DFT-LDA run on rhombohedral In2 O6 Sn1 Sr1 (space group R3), In(Sn)[0] defect, 40-atom cell, from the pure elements (remark: doubtful: it includes the strain energy of another functional's geometry) finished: formation energy E_f = 2.5 eV
r2SCAN+SOC run on orthorhombic Mg1 O4 Pt1 Zn1 (space group Imma), conduction-band electrons finished: maximum S²σ/τ at 300 K = 14 ×10¹⁰ W/(m K² s), maximum S²σ/τ at 600 K = 40 ×10¹⁰ W/(m K² s), maximum S²σ/τ at 900 K = 64 ×10¹⁰ W/(m K² s)
r2SCAN+rVV10 run on non-crystalline Ge9Se81S10 (remark: a learned potential made the glass) finished: dens. = 4.02 g/cm^3
DFT (r2SCAN) run on hexagonal Ga3 La3 Rh1 Si2 (space group P-62m) finished: elastic constant C11 = 104 GPa, elastic constant C12 = 54.5 GPa, elastic constant C13 = 58.3 GPa, elastic constant C33 = 162 GPa, elastic constant C44 = 66.6 GPa
SevenNet-l3i5 (machine-learned potential) run on orthorhombic Bi1 Ca1 Pd6 (space group Amm2) finished: G_H = 37.95 GPa, aggregate Young's modulus Y (VRH) = 102.9 GPa, maximum zone-centre phonon frequency ω_max of the modelled cell = 207.3 cm^-1, energy per atom referenced to the P4/mmm atomic arrangement = 6.143 meV/atom, ν_H = 0.355, longitudinal sound velocity v_l (polycrystalline) = 4.023 km/s
DFT (r2SCAN) run on tetragonal F4 K1 (space group P4/mbm) finished: E above hull = 75 meV/atom, cohesive energy = 2.06 eV per atom, mass per unit volume = 2.33 g/cm^3
DFT (r2SCAN) run on cubic Fe4 Ru1 Sc1 (space group F-43m) finished: bulk modulus B_0 = 174 GPa
DFT (PBEsol) run on trigonal Ge5 S4 Se2 Sn1 (space group P-3m1) (remark: without LO-TO splitting) finished: highest phonon wavenumber at q = 0 (without LO–TO splitting) = 245 cm^-1
DD-r2SCANH+SOC run on rhombohedral Bi1 F6 In1 (space group R-3) finished: calculated E_g = 7.6 eV
hybrid DFT (HSE06) run on orthorhombic S4 Sn2 U1 (space group Pbam) finished: calculated E_g = 1.7 eV
DFT (r2SCAN) run on monoclinic Br6 In1 K2 Tl3 (space group C2) finished: calculated E_g = 2.9 eV
DFT (r2SCAN) run on monoclinic Hf1 O6 Pt1 Sr2 (space group C2/m) finished: high-frequency dielectric constant ε_∞ = 5.11, ionic dielectric constant = 13.1, RI = 2.26, double refraction = 0.016, normal-incidence reflectance below the band gap = 0.149, electronic polarizability = 17.9 Å³ per formula unit
DFT (PBE) run on delta-TaN (space group Fm-3m) finished: a-axis lattice constant = 4.418 Å; vs lab value: a = 4.323 Å (cubic, powder)
DFT (r2SCAN) run on tetragonal Cu2 V1 Zn3 (space group P4/mmm) finished: Re(ε) at 633 nm = -6.3, imaginary part of the dielectric function at 633 nm = 26
r2SCAN+rVV10 run on YScHfSe5 (space group P1) finished: net magnetic moment μ = 0.0 μB/atom
hybrid DFT (HSE06) run on Mg2Sc2Au4B (space group I4/mmm) finished: cell volume per atom = 18 Å³ per atom
DFT (r2SCAN) run on ScSi on α-Ga2O3(11-20) finished: interfacial energy σ = -4.86 J m-2
r2SCAN+rVV10 run on rhombohedral Pb1 Sn1 Te2 (space group R-3m) finished: largest eigenvalue of κ_lat (r2SCAN, phonon BTE, T = 300 K) = 1.15 W m⁻¹ K⁻¹
r2SCAN+rVV10 run on P21/m HfTe3(001) on P4/nmm LaCuOS(102) (remark: this method failed a lab check: work of separation) finished: work of separation = 0.590 J m-2
DFT (r2SCAN) run on monoclinic Cu1 F4 Ge1 (space group C2/c), at 6 GPa finished: largest local magnetic moment (spin contribution) = 0.758 μB
DFT (r2SCAN) run on tetragonal Fe1 Pd6 Te1 (space group P4/mmm) finished: Fe 3d PDOS per atom integrated over occupied states = 6.3, barycentre of the filled part of the Fe 3d band referenced to the Fermi energy = -4.13 eV, Pd 4d PDOS per atom integrated over occupied states = 9.3, barycentre of the filled part of the Pd 4d band referenced to the Fermi energy = -2.79 eV, Te 5s PDOS per atom integrated over occupied states = 1.8, barycentre of the filled part of the Te 5s band referenced to the Fermi energy = -12.36 eV
r2SCAN+rVV10 run on tetragonal Fr1 Gd1 S4 (space group P4/nbm) finished: average atomic basin volume of francium from Bader analysis = 40.6 Å³, average atomic basin volume of gadolinium from Bader analysis = 16.2 Å³, average atomic basin volume of sulfur from Bader analysis = 24.9 Å³
DFT (r2SCAN) run on orthorhombic Ta1 W1 (space group Imma) finished: E_form = -0.1 eV per atom
DFT (r2SCAN) run on trigonal Mo3 Ti1 V8 (space group P3m1) finished: average atomic basin volume of titanium from Bader analysis = 10.7 Å³, average atomic basin volume of vanadium from Bader analysis = 12.8 Å³, average atomic basin volume of molybdenum from Bader analysis = 19.2 Å³